| Crystal | Symmetry | Method | Saturation magnetization [T] | Spin polarization P at the Fermi energy [%] |
|---|---|---|---|---|
| Rb3PbCu2F9 | P-3m1 | DFT (r2SCAN) | 0.098 | -100 |